Calculated properties

compound & symmetry & method & result \\
\hline
Bi$_2$Sr$_2$Se$_7$ & Imma & r2SCAN+D3(BJ) & volume of the conventional unit cell 1329 Å³; number of formula units Z 4; volume per atom 30.19 Å³ \\
BiLu$_2$O$_2$ & I4/mmm & r²SCAN & unit-cell volume 191.3 Å³; number of atoms in the cell 10; volume per atom 19.13 Å³ \\
W$_4$Se$_7$Te & P3m1 & PET-MAD-S 1.6+D3(BJ) (machine-learned potential) & volume of the conventional unit cell 256.1 Å³; number of formula units Z 1 \\
RuSc$_3$Br$_4$ & P2$_1$/m & r2SCAN+rVV10 & unit cell volume (16 atoms) 401.6 Å³ \\
Cd$_2$SnPbP$_3$Bi & P1 & r²SCAN & cell volume (8 atoms) 231.5 Å³ \\
WNb$_2$HfP$_4$ & Pmm2 & HISS & unit cell volume 125.2 Å³; number of atoms in the cell 8 \\
TlCr3TaO9 & P-6c2 & PBE+U & conventional cell volume 473.2 Å³; number of formula units Z 2 \\
GeIrO$_4$ & Cmmm & r²SCAN & volume of the unit cell (12 atoms) 121.1 Å³ \\
Hf$_2$ScB$_2$N$_2$ & P6$_3$/mmc & optB86b-vdW & conventional cell volume (14 atoms) 150.6 Å³ \\
HfZr2SiC4 & P3m1 & SevenNet-l3i5+D3(BJ) (machine-learned potential) & volume of the conventional unit cell (8 atoms) 118.5 Å³; volume per atom 14.81 Å³ \\
shandite-type In$_2$Rh$_3$S$_2$ & - & GGA-PBEsol & cell volume V (hexagonal axes, Z = 3) 365.5 Å³; volume per atom 17.41 Å³ \\
LiSi6N4 & Cc & r²SCAN & volume of the unit cell 1148 Å³; number of atoms in the cell 88 \\
SbP$_3$S$_2$Se$_4$ & Cm & MACE-MPA-0+D3(BJ) (machine-learned potential) & cell volume V 481.0 Å³; number of atoms in the cell 20; volume per atom 24.05 Å³ \\
InNbTi$_2$ & Fm-3m & r²SCAN & cell volume (Z = 4) 289.8 Å³ \\
TiTe3 & P21/m & rev-vdW-DF2 & cell volume V 215.3 Å³; number of formula units Z 2 \\
A15 Ta$_3$Ge & - & HSE06 & volume of the conventional unit cell (Z = 2) 136.6 Å³; volume per atom 17.08 Å³ \\
AlB$_2$Sb$_3$ & P-3m1 & LDA & unit-cell volume 245.9 Å³; number of formula units Z 2; volume per atom 20.49 Å³ \\
Cu2SiS3 & Imm2 & optB88-vdW & unit cell volume (12 atoms) 217.3 Å³ \\
TeClF$_5$ & P-1 & r2SCAN+D4 & volume of the conventional unit cell 246.0 Å³; number of atoms in the cell 14 \\
HfMnH3 & Cmcm & r²SCAN & volume of the unit cell 158.0 Å³; number of atoms in the cell 20 \\
GaTa$_4$Te$_4$S$_4$ & F-43m & optB88-vdW & volume of the conventional unit cell 1322 Å³; number of formula units Z 4 \\
MoTi$_2$HfN$_4$ & P3m1 & GGA-PBEsol & unit-cell volume (Z = 1) 79.50 Å³ \\
ZrRhGa & P-62m & r²SCAN & unit-cell volume (Z = 3) 152.0 Å³; volume per atom 16.89 Å³ \\
α-BeI$_2$ & - & r2SCAN+rVV10 & unit cell volume 407.5 Å³; number of atoms in the cell 12 \\
RhMo & P4/mmm & GGA-PBEsol & cell volume V 28.50 Å³; number of formula units Z 1; volume per atom 14.25 Å³ \\
α-GeTe & R3m & GGA-PBE & cell volume V (hexagonal axes) 167.7 Å³; number of formula units Z 3; volume per atom 27.95 Å³ \\
TiLuGe$_4$ & Amm2 & r²SCAN & unit cell volume (Z = 2) 215.7 Å³ \\
BaO6BrCl & Cc & GGA-PBEsol & unit-cell volume (Z = 4) 635.3 Å³; volume per atom 17.65 Å³ \\
Lu6TeS12 & R-3 & SevenNet-0 (machine-learned potential) & unit cell volume (hexagonal axes, 57 atoms) 1304 Å³; volume per atom 22.87 Å³ \\
Sn$_3$Ge$_3$Si$_2$ & P3m1 & GGA-PBE & unit-cell volume 218.9 Å³; number of atoms in the cell 8 \\
hexagonal CrH & - & revPBE & conventional cell volume (Z = 2) 27.24 Å³ \\
CoAl5 & P-3m1 & MS-PBEl & unit cell volume (6 atoms) 89.96 Å³ \\